Computed values

Tl₂CoCrF₇ in Imma, no. 74 was studied in PBE+U, where its conventional cell volume (Z = 4) equals 715.4 Å³.
Mg₃TiRh₄ in P4/mmm, no. 123 was studied in PET-OMat-S (machine-learned potential), where its unit cell volume (8 atoms) equals 119.9 Å³.
Within r2SCAN, MnGaAsTe in P4̄m2, no. 115 is found to have a unit cell volume (8 atoms) of 208.7 Å³.
BaSr₃In₄P₄ in I4mm, no. 107 was studied in HISS, where its volume of the conventional unit cell equals 723.9 Å³, its number of formula units Z equals 2 and its volume per atom equals 30.16 Å³.